InAg3O2 (space group Cmme) was studied in r²SCAN, where its cell volume equals 444.0 Å³ and its number of formula units Z equals 4. PtAu (space group R-3m) was studied in LDA, where its volume of the conventional unit cell (hexagonal axes, Z = 3) equals 94.44 Å³ and its volume per atom equals 15.74 Å³. Within r2SCAN+rVV10, Ga2Cr7Te16 (space group R-3m, No. 166) is found to have a unit cell volume (hexagonal axes) of 2038 Å³ and a number of formula units Z of 3. In3GaN4 (space group P3m1, No. 156) was studied in GGA-PBEsol, where its unit cell volume equals 115.7 Å³ and its number of formula units Z equals 1. Within MACE-MPA-0 (machine-learned potential), HgHfCO (space group P3m1) is found to have a unit cell volume of 66.91 Å³ and a number of formula units Z of 1. MgRuIrSn (space group Imm2, No. 44) was studied in HISS, where its conventional cell volume (8 atoms) equals 121.5 Å³. Within r²SCAN, Hf5Ga2C3 (space group R-3m, No. 166) is found to have a conventional cell volume (hexagonal axes) of 464.7 Å³ and a number of atoms in the cell of 30. Li5V4O9 (space group P1, No. 1) was studied in r2SCAN+U, where its unit-cell volume (Z = 1) equals 154.8 Å³. LaY2Fe9 (space group R-3m, No. 166) was studied in MACE-MPA-0 (machine-learned potential), where its cell volume (hexagonal axes, 36 atoms) equals 574.8 Å³ and its volume per atom equals 15.97 Å³. Within SOGGA11, Nb3Ir2 (space group P4/mmm, No. 123) is found to have a conventional cell volume of 163.6 Å³ and a number of atoms in the cell of 10. Within r²SCAN, LaNiAs2 (space group I-4m2, No. 119) is found to have a conventional cell volume of 164.2 Å³ and a number of atoms in the cell of 8. AgSbTe (space group P2/c) was studied in r2SCAN+rVV10, where its volume of the conventional unit cell (12 atoms) equals 366.5 Å³. Within Stillinger-Weber (force field), Hg2ZnS2Se (space group Imm2, No. 44) is found to have a volume of the conventional unit cell of 292.0 Å³ and a number of formula units Z of 2. enargite-type copper thiophosphate was studied in r²SCAN, where its cell volume V equals 273.7 Å³ and its number of atoms in the cell equals 16. CsVO3 (space group Pbcm) was studied in GGA-PBE (remark: it relaxed far from the starting structure), where its cell volume (20 atoms) equals 457.6 Å³. Within MS2, AuAgPd6In4 (space group P3m1) is found to have a unit cell volume (Z = 1) of 200.6 Å³ and a volume per atom of 16.72 Å³. Na2PdI6 (space group R-3) was studied in vdW-DF-cx, where its volume of the unit cell (hexagonal axes) equals 924.4 Å³ and its number of formula units Z equals 3. Within r2SCAN+U, MnAuF3 (space group P1, No. 1) is found to have a cell volume (Z = 15) of 1064 Å³. Ni2MnIn (space group Fm-3m, No. 225) was studied in vdW-DF-cx, where its unit-cell volume equals 213.6 Å³ and its number of atoms in the cell equals 16. BiSc3Ge6Se12 (space group C2/m) was studied in r2SCAN+rVV10, where its volume of the unit cell equals 1072 Å³ and its number of formula units Z equals 2. Within r²SCAN, ZrAu4 (space group I4/m, No. 87) is found to have a conventional cell volume of 180.2 Å³, a number of atoms in the cell of 10 and a volume per atom of 18.02 Å³. Hf2TiSe6 (space group R-3, No. 148) was studied in PBE+D3(BJ), where its cell volume V (hexagonal axes, 27 atoms) equals 621.6 Å³. Within PET-OMAD-S (machine-learned potential), Ta5NbC3N3 (space group Amm2, No. 38) is found to have a volume of the unit cell of 278.6 Å³ and a number of atoms in the cell of 24. Within r²SCAN, KLiO (space group F-43m, No. 216) is found to have a unit-cell volume of 195.6 Å³ and a number of atoms in the cell of 12.